DFT results

## Lu2Ti4O11 (C2/c), O vacancy, site 8f at 0.13 0.2 0.95
r2SCAN with HSE06 band edges results
remark: further charges may be stable
transition level above valence band (+2/+1): 3.60 eV
transition level below conduction band (+2/+1): 1.21 eV
transition level above valence band (+1/0): 3.85 eV
transition level below conduction band (+1/0): 0.95 eV

## MoO3 (molybdic anhydride) (Pna21), F dopant on an O site, Wyck. 4a, frac. coords. 0.2 0.29 0.46
DD-RSH-CAM results
remark: further charges may be stable
transition level above valence band (+1/0): 3.22 eV
transition level below conduction band (+1/0): 0.68 eV

## BaSr4Au2O8 (I4/mmm), F dopant on an O site
r2SCAN with HSE06 band edges results
transition level above valence band (+1/-1): 1.73 eV
transition level below conduction band (+1/-1): 1.29 eV

## Mg2Pt3O8 (C2/m), Pt on Mg's site
r2SCAN with HSE06 band edges results
transition level above valence band (-2/-3): 2.78 eV
transition level below conduction band (-2/-3): 0.26 eV

## BaGeSi3O9 (P-6c2), Sb on Ge's site
HSE results
transition level above valence band (+1/-1): 4.50 eV
transition level below conduction band (+1/-1): 1.50 eV

## Al7BN8 (Cm), Mg interstitial
HSE results
transition level above valence band (+2/+1): 2.94 eV
transition level below conduction band (+2/+1): 2.12 eV

## ordered Mg0.5Cd0.5O (R-3m), N dopant on an O site
HSE results
remark: further charges may be stable
transition level above valence band (+2/0): 0.99 eV
transition level below conduction band (+2/0): 1.94 eV
transition level above valence band (0/-1): 1.61 eV
transition level below conduction band (0/-1): 1.32 eV

## IrV3O9 (C2/c), W on V's site, site 8f at 0.12 0.1 0.18
r2SCAN with HSE06 band edges results
remark: further charges may be stable
transition level above valence band (+1/0): 1.27 eV

## BaSb2Se4 (P21/c), Sb-on-Ba antisite defect, on the 4e position, fractional coordinates 0.34, 0.7, 0.9
HSE results
remark: further charges may be stable
transition level above valence band (+1/0): 1.42 eV
transition level below conduction band (+1/0): 0.22 eV

## LiNb3O8 (lithium triniobate) (Cmcm), Nb-on-Li antisite defect
r2SCAN with HSE06 band edges results
remark: further charges may be stable
transition level above valence band (+4/+3): 2.95 eV
transition level below conduction band (+4/+3): 1.20 eV

## α-aluminium orthophosphate, F dopant on an O site, 6c lattice site at (0.12, 0.71, 0.27) in reduced coordinates
DD-RSH-CAM results
transition level above valence band (+1/-1): 6.92 eV
transition level below conduction band (+1/-1): 4.01 eV

## BaSiN2 (Cmce), Ba monovacancy
HSE results
remark: further charges may be stable
transition level above valence band (-1/-2): 0.49 eV
transition level below conduction band (-1/-2): 3.63 eV

## a-InGaZnO (atomic ratio In:Ga:Zn:O = 14.3:14.3:14.3:57.1), Pt interstitial, site-to-site average
HSE results
remark: this method failed its lab check; a learned potential made the glass; often metastable
transition level above valence band (+2/+1): 2.65 eV
transition level below conduction band (+2/+1): 0.04 eV

## m-hafnium(IV) oxide, C interstitial
DD-RSH-CAM results
remark: further charges may be stable
transition level above valence band (+4/+2): 2.90 eV
transition level below conduction band (+4/+2): 3.97 eV
transition level above valence band (+2/+1): 4.30 eV
transition level below conduction band (+2/+1): 2.57 eV
transition level above valence band (+1/0): 4.42 eV
transition level below conduction band (+1/0): 2.44 eV

## cubic strontium titanium trioxide (Pm-3m), H interstitial
HSE results
remark: The perfect crystal gains by a distortion that a defect or a carrier set off in another calculation, so it is probably unstable at 0 K, and these numbers are for the undistorted form
transition level above valence band (+1/0): 3.34 eV
transition level below conduction band (+1/0): 0.00 eV

## hexagonal gallium mononitride, Fe dopant on a Ga site next to a Zn dopant on a Ga site
HSE results
transition level above valence band (0/-1): 0.66 eV
transition level below conduction band (0/-1): 2.54 eV

## ZnInPS (R3m), P monovacancy
DD-RSH-CAM results
remark: further charges may be stable
transition level above valence band (+3/+1): 0.02 eV
transition level below conduction band (+3/+1): 1.94 eV
transition level above valence band (+1/0): 1.14 eV
transition level below conduction band (+1/0): 0.81 eV
transition level above valence band (0/-1): 1.54 eV
transition level below conduction band (0/-1): 0.42 eV

## TeSeO4 (Cc), O monovacancy, Wyck. 4a, frac. coords. 0.5 0.25 0.82
DD-RSH-CAM results
transition level above valence band (+2/+1): 2.31 eV
transition level below conduction band (+2/+1): 2.94 eV
transition level above valence band (+1/0): 2.47 eV
transition level below conduction band (+1/0): 2.77 eV
transition level above valence band (0/-1): 3.75 eV
transition level below conduction band (0/-1): 1.50 eV

## ordered Mg0.125Zn0.875O (Cm), interstitial Mg
HSE results
remark: further charges may be stable
transition level above valence band (+2/+1): 2.64 eV
transition level below conduction band (+2/+1): 0.18 eV
transition level above valence band (+1/0): 2.77 eV
transition level below conduction band (+1/0): 0.04 eV

## a-TiO (atomic ratio Ti:O = 33.3:66.7), La dopant on a Ti site, site-to-site average
r²SCAN results
remark: the same calculation in HSE06 failed its lab check; a learned potential made the glass
transition level above valence band (0/-1): 0.40 eV

## MgMoTeO6 (P21212), interstitial O
r2SCAN+rVV10 with HSE06 band edges results
transition level above valence band (+2/+1): 0.80 eV
transition level below conduction band (+2/+1): 3.39 eV
transition level above valence band (+1/0): 1.06 eV
transition level below conduction band (+1/0): 3.13 eV
transition level above valence band (0/-2): 2.34 eV
transition level below conduction band (0/-2): 1.85 eV

## amorphous Si2N2O, Pt on Si's site, mean over sites
r²SCAN results
remark: the same calculation in HSE06 failed its lab check in oxides; a learned potential made the glass
transition level above valence band (+1/0): 0.07 eV
transition level above valence band (0/-1): 1.13 eV
transition level above valence band (-1/-2): 2.00 eV

## AgZnInSe3 (Cm), Ag-on-Zn antisite defect
HSE results
transition level above valence band (0/-1): 0.10 eV
transition level below conduction band (0/-1): 0.85 eV

## monoclinic ZrO2 (P21/c), C on O's site next to F on O's site
r²SCAN results
transition level above valence band (+5/-1): 1.99 eV

## zircon-type erbium(III) phosphate, Er monovacancy
r2SCAN with HSE06 band edges results
remark: 4f levels left out
transition level above valence band (-2/-3): 2.61 eV
transition level below conduction band (-2/-3): 5.48 eV

## Sr3BiN (Pm-3m), O dopant on a Bi site
r2SCAN+rVV10 with HSE06 band edges results
transition level above valence band (+1/0): 0.49 eV
transition level below conduction band (+1/0): 0.43 eV

## NASICON-type rubidium zirconium phosphate, O monovacancy, at (0.03, 0.2, 0.9), Wyckoff 36f
r2SCAN with HSE06 band edges results
transition level above valence band (+2/0): 3.03 eV
transition level below conduction band (+2/0): 3.30 eV
transition level above valence band (0/-1): 5.64 eV
transition level below conduction band (0/-1): 0.69 eV
transition level above valence band (-1/-2): 6.28 eV
transition level below conduction band (-1/-2): 0.05 eV

## LiB13C2 (Imma), C vacancy
HSE results
transition level above valence band (-1/-2): 1.86 eV
transition level below conduction band (-1/-2): 1.53 eV

## ordered Cd0.875Zn0.125Te (F-43m), Te-on-Cd antisite defect, Wyck. 4a, frac. coords. 0 0 0
HSE results
remark: further charges may be stable
transition level above valence band (+2/+1): 0.22 eV
transition level below conduction band (+2/+1): 1.39 eV
transition level above valence band (+1/0): 0.53 eV
transition level below conduction band (+1/0): 1.07 eV

## InAlO3 (P63/mmc), Si on Al's site
r2SCAN with HSE06 band edges results
transition level above valence band (+1/0): 4.01 eV
transition level below conduction band (+1/0): 0.04 eV

## La2Zr2O7 (C2/m), O vacancy, site 2c at 0 0 0.5
r2SCAN with HSE06 band edges results
transition level above valence band (+2/+1): 3.27 eV
transition level below conduction band (+2/+1): 2.36 eV
transition level above valence band (+1/0): 4.05 eV
transition level below conduction band (+1/0): 1.58 eV
transition level above valence band (0/-1): 5.09 eV
transition level below conduction band (0/-1): 0.55 eV

## AgCuGa2O4 (P-6m2), Sr dopant on an Ag site
r2SCAN with HSE06 band edges results
transition level above valence band (+1/0): 1.58 eV
transition level below conduction band (+1/0): 0.06 eV